Simulation summary

crystal	space group	theory	result
Hf2 Ir3 Mg1	P4/mmm	r²SCAN+rVV10	cell volume V 98.83 Å³; number of atoms in the cell 6
Mo2 Ni1 Pt1	Pmmm	PET-OMat-S (machine-learned potential)	cell volume V 57.42 Å³; number of formula units Z 1